Crystal & Space group & Method & Temperature coefficient of resistance (TCR) at 300 K [% per K] & Electrical resistivity at 77 K [μΩ·cm] & ρ$_{wire}$ (8 nm, 300 K, best of three axes) [μΩ·cm] & 300 K current-weighted mean free path of conduction electrons [nm] & Drude scattering time τ at 300 K [fs] & Electronic thermal conductivity from the Wiedemann–Franz law at 300 K [W/(m K)] \\
\hline
Hf$_6$RhSb$_2$ & P-62m & DFT-r2SCAN & 0.35 & 8.7 & 22 & 4.3 & 9.0 & 17 \\
half-Heusler LiInSn & F-43m & PBEsol + spin-orbit coupling & 0.35 & 3.9 & 160 & 49 & 61 & 36 \\
L12 ScPt3 & Pm-3m & PBEsol + spin-orbit coupling & 0.35 & 3.0 & 27 & 8.5 & 14 & 43 \\
ThSi & Pnma & PBEsol + spin-orbit coupling & 0.37 & 11 & 86 & 3.7 & 11 & 9.8 \\